Calculations on Ti2AlSn (space group I-4m2, #119) with r2SCAN yield a ratio of absorption cross-section to particle volume for a small sphere suspended in water at wavelengths of 400 to 700 nm of 15 μm²/μm³ and a ratio of absorption cross-section to particle volume for a small sphere suspended in water at wavelengths of 700 to 1350 nm of 4.8 μm²/μm³.